Si (001)–TaGe2 interface by r2SCAN with HSE06 band edges -> electron injection barrier 0.37 eV, hole injection barrier 0.75 eV
P-31m Ta2N (10-10)/Pmc21 AlGaN2 (100) [wurtzite (11-20)] contact by r2SCAN+rVV10 with HSE06 band edges (remark: this method failed a lab check: a barrier's change between two metals on one substrate) -> electron injection barrier 2.06 eV, hole injection barrier 2.33 eV
Fm-3m Ag(111) on Fddd Ag2SeO4(001) by r2SCAN+rVV10 with HSE06 band edges (remark: this method failed a lab check: a barrier's change between two metals on one substrate) -> electron injection barrier 0.523 eV, hole injection barrier 1.51 eV